Computed values

Q: What does DFT-r2SCAN give for Ag1 Ca4 Zn1 (P4/mmm)?
A: The DOS within ~0.2 eV of E$_{F}$ is 0.892 states/eV per atom, the directionally averaged bare plasma frequency is 4.425 eV, the Drude plasma frequency for light polarized in the basal plane is 4.299 eV, the c-axis Drude plasma frequency is 4.667 eV, the ⟨ρλ⟩ (orientational average) is 15.27 10⁻¹⁶ Ω m² and the in-plane ρ$_{0}$ × λ (⊥ c) is 15.39 10⁻¹⁶ Ω m².

Task: estimate the r2SCAN+SOC result for AlPd3 (Pm-3m).
Answer: DOS within ~0.2 eV of E$_{F}$ 0.738 states/eV per atom

Q: What does rMS-RPBEl give for the (110) facet of Ag1 Au2 Nb1 (P4/mmm) (4.1 Å film)?
A: The DOS within ~0.2 eV of E$_{F}$ is 0.758 states/eV per atom.

Q: What does r2SCAN+D3(BJ)-ATM give for the (110) facet of Ir4 Nb3 Zn1 (P4/mmm) (10.1 Å film)?
A: The DOS within ~0.2 eV of E$_{F}$ is 0.861 states/eV per atom.

Q: What does SCAN give for L12 Pt$_{3}$Ga?
A: The DOS within ~0.2 eV of E$_{F}$ is 0.471 states/eV per atom and the Fermi velocity averaged over the Fermi surface is 4.085 10⁵ m/s.

Q: What does LAK give for Ag3 La1 Si2 (Cmmm)?
A: The DOS within ~0.2 eV of E$_{F}$ is 0.357 states/eV per atom.

Task: estimate the r2SCAN+SOC result for B1 N3 Zr4 (Pm-3m).
Answer: DOS within ~0.2 eV of E$_{F}$ 0.300 states/eV per atom

Task: estimate the DFT-PBEsol result for Bi (P6$_{3}$/mmc).
Answer: DOS within ~0.2 eV of E$_{F}$ 0.606 states/eV per atom, Fermi velocity averaged over the Fermi surface 12.43 10⁵ m/s and energy per atom referenced to the Pnma structure 49.79 meV per atom

Q: What does revTPSS give for Al1 Au1 Fe1 Ta1 (F-43m) (remark: not the ground state)?
A: The DOS within ~0.2 eV of E$_{F}$ is 0.521 states/eV per atom, the Fermi velocity averaged over the Fermi surface is 4.442 10⁵ m/s, the spin polarization near E$_{F}$ is -39.09 % and the maximum site-projected spin moment is 1.777 μB.

Q: What does DFT-r2SCAN give for a thin film exposing the (10-11) face of Ag2 Pt1 (about 11 Å thick ({511} on the underlying cubic axes), with Cu for the outermost Ag)?
A: The DOS within ~0.2 eV of E$_{F}$ is 0.373 states/eV per atom.

Q: What does DFT-PBEsol give for CoPtGeSi (Pmc21)?
A: The DOS within ~0.2 eV of E$_{F}$ is 0.239 states/eV per atom, the Hill-averaged shear modulus G$_{H}$ is 89.18 GPa, the E$_{VRH}$ is 230.5 GPa, the polycrystalline Poisson's ratio ν (Hill average) is 0.293, the longitudinal acoustic velocity (polycrystalline average) is 5.330 km s⁻¹ and the transverse acoustic velocity v$_{T}$ in polycrystalline form is 2.886 km s⁻¹.

Task: estimate the DFT-r2SCAN result for the (0001) facet of O3 Tb2 (P-3m1) (17.3 Å film) (remark: doubtful: the cell isn't fully relaxed).
Answer: DOS within ~0.2 eV of E$_{F}$ 1.950 states/eV per atom, spin polarization near E$_{F}$ -100 % and maximum site-projected spin moment 5.889 μB

Task: estimate the DFT (LDA) result for Ag2 Tl3 Zn3 (R32).
Answer: DOS within ~0.2 eV of E$_{F}$ 0.320 states/eV per atom

Q: What does EV93 give for S2 Se1 Te2 Zn5 (C2/m)?
A: The DOS within ~0.2 eV of E$_{F}$ is 0.122 states/eV per atom.

Q: What does DFT-HSE06 give for Ag2 Ca3 Ga1 (P4/mmm) (+2% biaxial strain in the (100) plane)?
A: The DOS within ~0.2 eV of E$_{F}$ is 0.556 states/eV per atom, the E$_{strained}$ − E$_{unstrained}$ is 4.436 meV per atom and the average in-plane stress (σ$_{xx}$ + σ$_{yy}$)/2 (tensile > 0) is 1.338 GPa.

Q: What does DFT-PBEsol give for AlAgF6 (R-3) (remark: doubtful: a missing or small moment may come from starting with too little spin, or none)?
A: The DOS within ~0.2 eV of E$_{F}$ is 1.310 states/eV per atom.